DFT results

| Compound | Symmetry | Case | Theory | Remark | Formation energy for E_F in the middle of the band gap [eV] |
|---|---|---|---|---|---|
| SrTiO₃ | R3̄c, No. 167 | europium replacing strontium, in the growth that favours it most | r²SCAN with HSE06 band edges | By its imaginary polar vibration the perfect crystal would distort at 0 K, and these numbers are for the undistorted form | -0.56 |
| BiRhSe | P213 | Sb on Se's site, in the growth that favours it most | r²SCAN with HSE06 band edges | - | 0.74 |
| Be2SeS | I-42d | F on S's site, in the growth that favours it most | r²SCAN with HSE06 band edges | - | 1.69 |
| Sb₂Te₃ | C2/m, No. 12 | aluminum replacing antimony, site 4i at 0.24 0 0.68, in the growth that favours it most | r²SCAN+rVV10 with HSE06 band edges | further charges may be stable | 0.21 |
| BaLa2In2O7 | P42/mnm | Mg on La's site, in the growth that favours it most | r²SCAN with HSE06 band edges | further charges may be stable | 0.90 |
| MgCd3O4 | Pmmm | Mg vacancy, in the growth that favours it most | r²SCAN with HSE06 band edges | further charges may be stable | 1.90 |
| Li₅TlO₄ | P4₂/nmc, No. 137 | magnesium replacing lithium, site 8f at 0.12 0.88 0.25, in the growth that favours it most | r²SCAN with HSE06 band edges | further charges may be stable | -0.02 |
| K₂Ge(IO₃)₆ | R3̄, No. 148 | interstitial oxygen, in equilibrium with the phases into which the crystal would decompose | r²SCAN with HSE06 band edges | - | 1.93 |